We ran r2SCAN on MgPPt5(100) surface [P4/mmm] (outermost layer a half-occupied layer of MgPt2, subsurface Pt3P) and found that its work function Φ is 4.41 eV. We ran r2SCAN on stannite Cu2HgSe4Sn ([001]–[110] shear strain: +1.5%) and found that its lowest zone-center optical phonon frequency (negative if imaginary) is 35.98 cm-1.